Computed values

Compound & Space group & Functional & Plasma frequency [eV] & Rms Fermi velocity [×10⁵ m/s] & Resistivity times mean free path [×10⁻¹⁶ Ω m²] & Lowest plasma frequency [eV] & Highest plasma frequency [eV] & Resistivity times mean free path along best axis [×10⁻¹⁶ Ω m²] \\
\hline
La2RuRh3As4 & P-4m2 & r²SCAN & 3.14 & 4.11 & 21.8 & 1.72 & 3.65 & 16.3 \\
Y3Cu4Al2 & C2/m & r²SCAN & 3.76 & 4.02 & 15.4 & 2.94 & 4.55 & 11.3 \\
NiS & P42/mnm & r²SCAN & 4.13 & 3.97 & 12.3 & 3.36 & 5.34 & 7.31 \\
Ni4SnAs3 & Imm2 & r²SCAN & 5.25 & 6.25 & 11.7 & 4.65 & 5.69 & 10.3 \\
Ba5Mg4Zn & P4/mmm & r²SCAN & 3.72 & 5.25 & 19.4 & 3.47 & 3.83 & 17.6 \\
Ba2Mg5Zn5 & Pmmm & r²SCAN & 4.45 & 5.87 & 15.8 & 3.65 & 5.70 & 10.7 \\
Cu5Ge2Se7 & C2 & r²SCAN & 2.08 & 3.14 & 38.4 & 1.75 & 2.27 & 32.3 \\
Sc6Sb5Te & C2/m & r²SCAN+rVV10 & 3.07 & 6.24 & 33.3 & 3.02 & 3.14 & 31.1 \\
BaNi3Sb2 & C2/m & r²SCAN & 2.88 & 3.37 & 21.1 & 1.25 & 4.46 & 9.02 \\
AgPdSe3 & C2/m & r²SCAN & 2.71 & 4.21 & 29.8 & 1.23 & 3.50 & 18.2 \\
CoPt3 & Cmmm & r²SCAN & 6.54 & 6.03 & 7.83 & 5.79 & 7.40 & 6.14 \\
ScCo2P2 & P4/nmm & r²SCAN & 4.19 & 4.34 & 12.6 & 3.07 & 4.65 & 10.3 \\